Simulation summary

[r²SCAN] KCu6P2 (space group P4/mmm, tetragonal): reflection dip wavelength λ_dip = 600 nm, minimum reflectance of the dip = 38 %
[HSE06] PmTmCl3 (space group C2/m, monoclinic) (remark: 4f levels left out): calculated E_g = 1.1 eV
[r2SCAN+U] Y3MnO6 (space group Cmc21, orthorhombic), T/K = 600: lattice heat conductivity = 2.1 W/(m K), lattice thermal conductivity κ_l in the absence of isotopic disorder = 2.1 W/(m K), lattice thermal conductivity including grain-boundary scattering (100 nm grains) = 1.8 W/(m K), thermal diffusivity due to phonons = 0.71 mm²/s, constant-volume heat capacity = 2.99 MJ/(m³ K), mode-heat-capacity-weighted average anharmonic linewidth as a percentage of frequency = 7.1
[r²SCAN] ordered SiSe1.5S0.5 (space group C2, monoclinic): average bond length from S to its 2 closest atoms = 2.147 Å, average bond length from Se to its 2 closest atoms = 2.285 Å
[r2SCAN+rVV10 with HSE06 band edges] Te2O3F2 (space group P-1, triclinic), oxygen interstitial, in the growth limit that most favours this defect: formation energy in the +2 charge state with the Fermi level at the valence band maximum = -0.01 eV, formation energy in the -1 charge state with the Fermi level at the valence band maximum = 5.32 eV
[r2SCAN+rVV10] Ca11SnSb9 (space group Iba2, orthorhombic): average volume per atom = 30 Å^3/atom
[r²SCAN] ZrNbP (space group Pnma, orthorhombic): DOS at the Fermi level = 0.45 per eV per atom
[r2SCAN+rVV10] Gd4BCl5 (space group C2/m, monoclinic): calculated E_g = 0.0 eV
[r²SCAN] Ga-1212 (Sr2YCu2GaO7), (310) slab, outermost layer Cu, subsurface Ga, from the bulk band edges: surface ionization energy = 4.3 eV
[r²SCAN] LiPO3 (lithium metaphosphate) (space group P21/c, monoclinic): m_e* = 0.60 m₀
[RPBE] hexagonal P4O10 (space group R3c): calculated smallest valence-to-conduction band separation at the same k-point = 5.61 eV
[B3LYP] Cs2GeSe4 (space group C2/m, monoclinic), cesium-site rubidium (site 2 of 2), 1 out of 12: calculated largest eigenvalue gap in the neighborhood of the Fermi level = 2.979 eV, calculated occupied-unoccupied gap = 2.979 eV
[r²SCAN] Pd8PtSb2 (space group C2/m, monoclinic): intraband plasma frequency = 3.80 eV, √⟨v_F²⟩ = 3.84 ×10⁵ m/s, product of resistivity and mean free path = 14.4 ×10⁻¹⁶ Ω m², minimum unscreened plasma frequency = 3.33 eV, Drude plasma energy (maximum over directions) = 4.07 eV, resistivity–mean free path product along the best axis = 13.3 ×10⁻¹⁶ Ω m²
[HSE06] Lu2SnTe (space group I-42d, tetragonal): calculated lowest direct bandgap = 0.815 eV, hole conductivity effective mass (directional harmonic mean) = 0.512 m₀
[r²SCAN] CaF2 (space group Fm-3m), La on Ca's site next to interstitial H (remark: the host may rearrange around La_Ca–H_i(-1)): association energy (isolated defects minus complex) for La(Ca)[0] + H(i)[1-] -> (La(Ca)-H(i))[1-] = 0.72 eV
[HSE06] LaV0.25Pd0.75O3 (space group P21/c, monoclinic), chemically disordered alloy (remark: The cell didn't keep the structure that is given, since it was strained by 6%, so its values are those of a distorted form): calculated E_g = 1.4 eV
[r²SCAN] IrZn2 (space group Cmcm): average volume per atom = 14 Å^3/atom
[r2SCAN+D3(BJ)] In2Sb2S3Se3 (space group R3m), -2% biaxial strain in the (0001) plane: lowest optical phonon frequency at Γ (imaginary shown as negative) = 17.84 1/cm
[r²SCAN] ScS (scandium monosulfide) (space group P63/mmc, hexagonal): reflectivity (450 nm) = 48 %, reflectivity (550 nm) = 63 %, reflectivity (633 nm) = 68 %, reflectivity (650 nm) = 68 %
[r2SCAN+rVV10 shifted to the HSE06 gap] C20H30Cl2MnN8O4 (space group P-1, triclinic): refractive index at 589 nm in a direction 40° from the b axis = 1.54, principal index of refraction at λ = 589 nm with vibration direction 25° from c = 1.75, 589 nm refractive index along an indicatrix axis inclined at 24° to a = 1.91
[r²SCAN] Zr5Sn2C3 (space group R-3m, rhombohedral): theoretical density = 7.09 g/cc, ΔE vs. competing phases = -2 meV per atom, E_coh = 6.69 eV atom⁻¹, DOS at the Fermi level = 0.27 per eV per atom
[LDA] ordered In0.75Al0.25As0.5Sb0.5 (space group Pmm2, orthorhombic): average volume per atom = 29 Å^3/atom
[PBEsol] Ag3Cd2BiO6 (space group C2/m), -3% biaxial strain in the (010) plane: lowest optical phonon frequency at Γ (imaginary shown as negative) = 28.80 1/cm
[HSE06] ilmenite-type LiNbO3 (space group R-3), Nb on Li's site (remark: further charges may be stable): trap level E_t − E_v (3+/4+) = 3.52 eV, trap depth E_c − E_t (3+/4+) = 1.98 eV, trap level E_t − E_v (2+/3+) = 4.07 eV, trap depth E_c − E_t (2+/3+) = 1.43 eV, trap level E_t − E_v (2-/2+) = 4.39 eV, trap depth E_c − E_t (2-/2+) = 1.11 eV
[r2SCAN+rVV10 with HSE06 band edges] film of tetragonal BiOF(001) on cubic BeS(110): VBO (BiOF − BeS) = -2.32 eV, CBO (BiOF − BeS) = -2.19 eV
[r²SCAN] ordered CaGa0.8Al0.2 (space group P4/mmm, tetragonal): 4s-projected electron count per Ga site in the occupied bands = 1.6, normalized first moment of the occupied Ga 4s projected density of states about E_F = -5.87 eV, 4p-projected electron count per Ga site in the occupied bands = 2.7, normalized first moment of the occupied Ga 4p projected density of states about E_F = -1.47 eV, 3p-projected electron count per Al site in the occupied bands = 2.7, normalized first moment of the occupied Al 3p projected density of states about E_F = -1.52 eV
[r²SCAN] Pd2Au2In (space group C2/m): CIE 1976 lightness = 79, a* (CIELAB colour) = 0.00, CIELAB b* = 7, chroma in the CIE L*a*b* colour space = 7
[r2SCAN+rVV10] F-43m SiC(110) on I4/mmm Ca4As2O(101), fit 3: work of separation per unit area = 1.43 J/m2, shortest film–substrate distance = 2.40 Å, interface dipole = 2.08 eV
[HSE06+SOC] BiGeTe3 (space group C2/m): intrinsic conductivity normalised by the scattering time τ along the axis of highest σ at room temperature = 12 ×10¹⁸ per Ω m s, intrinsic conductivity normalised by the scattering time τ along the axis of highest σ at 600 K = 34 ×10¹⁸ per Ω m s, intrinsic conductivity normalised by the scattering time τ along the axis of highest σ at 900 K = 60 ×10¹⁸ per Ω m s, undoped σ/τ along the second-best conducting axis at room temperature = 3.5 ×10¹⁸ per Ω m s, undoped σ/τ along the second-best conducting axis at 600 K = 8.6 ×10¹⁸ per Ω m s, undoped σ/τ along the second-best conducting axis at 900 K = 13 ×10¹⁸ per Ω m s
[LDA] CsCN5O2 (space group Cc, monoclinic), fixed RbCN5O2 cell: calculated E_g = 2.7 eV
[G0W0@r2SCAN] Na2CdGe2S6 (space group Cc, monoclinic), geometry optimized with r2SCAN: calculated E_g = 4.1 eV
[r²SCAN] MgAu3Al5 (space group Imm2): heat of formation = -0.5 eV atom⁻¹